Computed values

With r2SCAN+rVV10, we obtain for KInP2 (space group P21) a net magnetic moment of 0.00 μB per formula unit.
Calculations on BiIn2P (space group I-42d, no. 122) with r2SCAN+rVV10 yield a total magnetic moment of 0.00 μB per formula unit.
Calculations on Sc6S7 (space group P-3, no. 147) with r2SCAN+rVV10 yield a magnetic moment of 0.00 μB/formula unit.
With r2SCAN+rVV10, we obtain for V2S9 (space group C2/c, no. 15) a total spin moment of 0.00 μB per formula unit.
Calculations on Ti6SiN4 (space group Cmcm, no. 63) with r2SCAN yield a net magnetic moment of 0.00 μB/formula unit.
Calculations on InZnPS (space group P-42_1m, no. 113) with HSE06 yield a total magnetic moment of 0.00 μB/formula unit.
Calculations on Cu2PuSi2 (space group I4/mmm, no. 139) with LDA (remark: not the ground state) yield a magnetic moment of 5.05 μB/formula unit.
With r2SCAN, we obtain for SnCaSr3O6 (space group R-3c, no. 167) a total spin moment of 0.00 μB per formula unit.
Calculations on K2MgCdBr6 (space group P21/m) with r2SCAN yield a total spin moment per formula unit of 0.00 μB.
With r2SCAN, we obtain for Sr4ZnO5 (space group P-1) a net moment of 0.00 μB/formula unit.
Calculations on Nb2SeI6 (space group P-1) with r2SCAN+rVV10 yield a magnetic moment per formula unit of 0.00 μB.
With MS1, we obtain for GaFe5 (space group P4/mmm, no. 123) (remark: another spin order may be lower) a net magnetic moment of 12.16 μB per formula unit.
With r2SCAN+U, we obtain for CrF2 (space group P21/c) a magnetic moment per formula unit of 4.00 μB.
With PBEsol, we obtain for Ni9Y2Mg (space group R3m, no. 160) a net magnetic moment of 1.55 μB/formula unit.
With r2SCAN+rVV10, we obtain for InTiSBr5 (space group P2/m) a magnetic moment of 0.00 μB per formula unit.
Calculations on NaBi(CO3)2 (space group C2/c) with HSE06 yield a magnetic moment of 0.00 μB/formula unit.